DFT results

1. Cs2LiMgInSn3 (C2/m): r2SCAN meta-GGA mass density 4.04 g/cc, E_compound − E_competing phases 68 meV per atom, cohesive energy per atom 2.39 eV per atom
2. a-Al0.3Mg0.28Si0.27Zr0.15O0.628N0.628: r²SCAN+rVV10 (remark: a learned potential made the glass; this method failed its lab check; its conductivities tend to be low) harmonic Allen-Feldman heat conductivity at 300 K 1.13 W/(m·K), thermal diffusivity (300 K) 0.496 mm²/s
3. TlBi2Cl7 (P-1): r²SCAN and r²SCAN+rVV10 highest infrared-active longitudinal optical mode frequency 284 cm-1
4. NaSc4B4O2N (P-3m1): r2SCAN meta-GGA E_f -1.84 eV per atom
5. TiPt2Al5 (I4/mmm): r²SCAN+rVV10 DOS near E_F (about ±0.2 eV) 0.285 states/eV per atom
6. ordered Hf0.5Zr0.5O2 (Pc), missing zirconium atom next to substitutional silicon on the hafnium site, an ordered alloy: HSE06 hybrid DFT (remark: Si_Hf–v_Zr can rearrange into a lower defect) metastable (-2/-3) CTL above the VBM 1.39 eV, metastable (-2/-3) CTL below the CBM 4.19 eV
7. Hf3InN (Cmcm), isolated Cu impurity: r2SCAN meta-GGA solution energy of Cu -0.06 eV, solution energy of Cu at the solubility limit 0.47 eV, change in crystal volume on incorporating a single copper impurity -7.6 Å3, change in heat of solution ΔH_sol on going from the elemental reference to saturation 0.54 eV
8. K2NiRhF6 (I4/mmm): r²SCAN+U depth of the other spin channel's band edge below the valence band maximum 0.28 eV, absolute difference between majority- and minority-spin CBM energies 0.70 eV